crystal & symmetry & method & elastic constant (C44) [GPa] & elastic constant (C55) [GPa] & elastic constant (C66) [GPa] & elastic constant (C15) [GPa] & elastic constant (C25) [GPa] & elastic constant (C35) [GPa] \\
\hline
AlHf4Zn & C2/m & r²SCAN & 64.9 & 90.9 & 114 & -44.9 & 8.6 & 35.5 \\
H6O16S4Zn & P2_1/c & r2SCAN+rVV10 & 11.7 & 16.5 & 25.3 & -3.2 & -2.9 & 4.8 \\